Simulation summary

alpha-Sn2Hg3K2S8 by r2SCAN+rVV10 -> average electron effective mass 0.37 mₑ